Calculated properties

Calculations on NaCl-type PaAs with PBEsol with the coupling to phonons, with spin-orbit coupling yield a Sommerfeld coefficient γ, with spin-orbit coupling of 7.31 mJ/(mol K²).